First-principles data

[SevenNet-l3i5 (machine-learned potential)] AlAu2 in #36: unit cell volume (Z = 8) = 416.8 Å³
[DFT-r2SCAN] Sn3IrLa3Ge2 in #189: unit cell volume (Z = 1) = 226.9 Å³
[PET-MAD-S 1.6 (machine-learned potential)] GaZn2SrGe in #44: unit cell volume = 200.5 Å³, number of formula units Z = 2
[r2SCAN+U] CaCoTiP3O12 in #161: unit cell volume (hexagonal axes, 108 atoms) = 1373 Å³
[SevenNet-0 (machine-learned potential)] Cs2SbF6 in #225: unit cell volume (36 atoms) = 838.7 Å³, volume per atom = 23.30 Å³
[DFT (LDA)] MgSiF6 in #225: unit cell volume = 378.7 Å³, number of atoms in the cell = 32
[DFT-r2SCAN] La5Nb2O12 in C2/m: unit cell volume = 594.3 Å³, number of formula units Z = 2
[DFT-r2SCAN] ZrGd2O5 in #14: unit cell volume (Z = 4) = 443.2 Å³, volume per atom = 13.85 Å³
[HSE06+D3] Pb4Sr4TeBr14 in #44: unit cell volume (46 atoms) = 1373 Å³
[PET-OMAD-S (machine-learned potential)] GaAlInBP4 in Pm: unit cell volume (8 atoms) = 152.1 Å³
[PET-OMat-S (machine-learned potential)] Ag2CoPd3 in #123: unit cell volume (6 atoms) = 92.44 Å³, volume per atom = 15.41 Å³
[DFT-PBE] AgCsH4SO5 in #8: unit cell volume (Z = 2) = 362.0 Å³